Computed values

SCAN gives hexagonal Co6MoTa (#187) a conventional cell volume (8 atoms) of 90.18 Å³.
PBEsol gives rhombohedral HfIr3WZr (#160) a cell volume V (hexagonal axes, 18 atoms) of 301.9 Å³.
HSE06 predicts that hexagonal AuGaMn (#194) (remark: doubtful) has a unit-cell volume of 101.9 Å³ and a number of formula units Z of 2.
r2SCAN gives Mg4Pd3Bi (P4/mmm) a unit cell volume (Z = 1) of 143.4 Å³.
PBEsol gives KLiTaNbSe6 (R3) a conventional cell volume (hexagonal axes) of 712.4 Å³ and a number of formula units Z of 3.
SCAN gives zinc-blende MgS a unit-cell volume (Z = 4) of 179.5 Å³.
r2SCAN+D3(BJ) predicts that trigonal NbSe4Ti (#164) has a cell volume (Z = 1) of 131.0 Å³.
PET-MAD-S 1.6 (machine-learned potential) predicts that trigonal BiCsF6Pb (#149) has a volume of the conventional unit cell of 222.0 Å³ and a number of atoms in the cell of 9.